Calculated properties

r²SCAN+rVV10 run on Mg2HgSb2 [P3m1] finished: unit cell volume (5 atoms) = 129.9 Å³
r²SCAN+rVV10 run on Ba5CaC12O12N12 [No. 155] finished: unit cell volume (hexagonal axes) = 1632 Å³, number of atoms in the cell = 126